Simulation summary

crystal	space group	method	result
CoCeNa2F8	P2/m, No. 10	hybrid DFT (HSE06)	theoretical band gap Eg 1.81 eV
NiMgGe	Pnma, No. 62	DFT (r2SCAN)	shear modulus μ 45.3 GPa; Young's modulus of elasticity 119 GPa; Poisson ratio (ν) 0.31; crystal density 5.76 g cm⁻³; inverse volume compressibility 106 GPa; universal anisotropic index 0.50